| Formula | Case | Method | Remark | Result |
|---|---|---|---|---|
| non-crystalline Nb2O5 | Ta_Nb defect | HSE06 hybrid DFT | this method failed its lab check; a learned potential made the glass | standard deviation over sites of the transition level above valence band (+1/0) 0.23 eV |
| amorphous InGaZnO4 | Fe on In's site | HSE06 hybrid DFT | this method failed its lab check; a learned potential made the glass | standard deviation over sites of the transition level above valence band (+1/0) 0.29 eV |
| non-crystalline Al2SiO5 | C_i defect | HSE06 hybrid DFT | this method failed its lab check; a learned potential made the glass; HSE06 spreads holes too much in silica | standard deviation over sites of the transition level above valence band (+2/+1) 0.67 eV; standard deviation over sites of the transition level above valence band (+1/0) 0.62 eV; standard deviation over sites of the transition level above valence band (0/-1) 0.34 eV; standard deviation over sites of the transition level above valence band (-1/-2) 0.46 eV; standard deviation over sites of the transition level above valence band (+2/0) 0.63 eV; standard deviation over sites of the transition level above valence band (0/-2) 0.33 eV |
| non-crystalline SnO2 | Al_Sn defect | HSE06 hybrid DFT | this method failed its lab check; a learned potential made the glass | standard deviation over sites of the transition level above valence band (0/-1) 0.27 eV |
| non-crystalline Sc2O3 | H_i defect | HSE06 hybrid DFT | this method failed its lab check; a learned potential made the glass | standard deviation over sites of the transition level above valence band (+1/0) 0.15 eV; standard deviation over sites of the transition level above valence band (0/-1) 0.43 eV; standard deviation over sites of the transition level above valence band (+1/-1) 0.23 eV |
| non-crystalline SiO2 | Nb_Si defect | HSE06 hybrid DFT | this method failed its lab check; a learned potential made the glass; HSE06 spreads holes too much in silica | standard deviation over sites of the transition level above valence band (+1/0) 0.20 eV; standard deviation over sites of the transition level above valence band (0/-1) 0.14 eV |
| non-crystalline Al2MgO4 | N_O defect | HSE06 hybrid DFT | this method failed its lab check; a learned potential made the glass | standard deviation over sites of the transition level above valence band (+1/0) 0.33 eV; standard deviation over sites of the transition level above valence band (0/-1) 0.41 eV; standard deviation over sites of the transition level above valence band (+1/-1) 0.31 eV |
| non-crystalline GeO2 | H_i defect | HSE06 hybrid DFT | this method failed its lab check; a learned potential made the glass | standard deviation over sites of the transition level above valence band (+1/0) 0.07 eV; standard deviation over sites of the transition level above valence band (0/-1) 0.20 eV; standard deviation over sites of the transition level above valence band (+1/-1) 0.10 eV |
| non-crystalline Ta2O5 | Cr_Ta defect | HSE06 hybrid DFT | this method failed its lab check; a learned potential made the glass | standard deviation over sites of the transition level above valence band (+1/0) 0.34 eV; standard deviation over sites of the transition level above valence band (0/-1) 0.20 eV; standard deviation over sites of the transition level above valence band (-1/-2) 0.36 eV; standard deviation over sites of the transition level above valence band (-2/-3) 0.35 eV; standard deviation over sites of the transition level above valence band (0/-2) 0.18 eV |